First-principles data

Within r²SCAN, C2 Ga2 Mn1 Ti3 [P3m1] is found to have a maximum spin moment within an atomic sphere of 2.36 μ_B. Within r2SCAN+U, CuMn2F9 [P-3m1] (remark: metallic, and in good metals electrons carry most of the heat) is found to have a B/G of 2.38, a longitudinal sound velocity of 6.99 km/s, a transverse elastic wave velocity v$_t$ of 3.63 km/s, an average elastic wave velocity v$_m$ of 4.06 km/s, a Debye temp. of 506 K and a minimum lattice contribution to the thermal conductivity of 1.4 W/(m·K). Au3 Ga2 Sr2 [Cmcm] was studied in r²SCAN, where its EFG V$_{zz}$ (Ga) equals 5.66 ×10²¹ V/m², its EFG asymmetry (Ga) equals 0.28, its Ga quadrupolar coupling magnitude equals 23.4 MHz and its highest-frequency Ga NQR line equals 11.8 MHz. Within r2SCAN+U, Cr1 Nb1 O6 V1 [P4$_2$nm] (remark: has imaginary modes) is found to have a minimum phonon frequency (negative if imaginary) of -88 1/cm and a highest phonon frequency ω$_{max}$ of 819 1/cm. In3Al2BP6 [P3m1] (at 3 GPa) was studied in HSE, where its calculated band-gap energy equals 0.61 eV. Au1 F6 Ni1 [P3] was studied in GGA-PBEsol, where its formation energy equals -1.23 eV atom⁻¹. Within r²SCAN, the (01-12) surface of MnCo2Al4 [R-3m] is found to have a surface formation energy of 2.03 J/m2. CsH2AsO4 [Fdd2] was studied in r²SCAN, where its powder SHG coefficient equals 0.53 pm/V, its maximum second-order NLO coefficient d for co-polarized fundamental and SH waves equals 0.94 pm/V and its Miller's ratio equals 0.187 pm/V.